DFT results

Ta7TeS13 in R3
functional: r²SCAN+rVV10
energy per unit area required to peel a layer from the bulk: 20.6 meV/Å²

Cs3OF in P21/m
functional: r²SCAN+rVV10
remark: The free layer's ionisation energy lies outside the usual range, so it may be wrong
energy per unit area required to peel a layer from the bulk: 13.2 meV/Å²
exfoliation energy per atom: 43 meV atom⁻¹
ionization potential of the 2D sheet: 1.48 eV
electron affinity of the monolayer: 0.70 eV

CdPSe2S in C2/m
functional: r²SCAN+rVV10
energy per unit area required to peel a layer from the bulk: 16.0 meV/Å²
exfoliation energy per atom: 57 meV atom⁻¹
ionization potential of the 2D sheet: 6.04 eV
electron affinity of the monolayer: 3.98 eV

Cu2MoTe4 in I-42m
functional: r²SCAN+rVV10
energy per unit area required to peel a layer from the bulk: 24.2 meV/Å²
exfoliation energy per atom: 113 meV atom⁻¹
ionization potential of the 2D sheet: 4.80 eV